orthorhombic URe2 by r²SCAN → magnitude of the spin contribution to the uranium magnetic moment in the presence of SOC 1.37 μ_B, total m_s (with SOC) 1.42 μB per formula unit
FrNiBr3 [P63/mmc] by r²SCAN+U+rVV10 → magnitude of the spin contribution to the nickel magnetic moment in the presence of SOC 1.63 μ_B